DFT (r2SCAN) predicts that CuLiB2Se4 (I-4) has a cell volume V of 275.7 Å³ and a number of formula units Z of 2.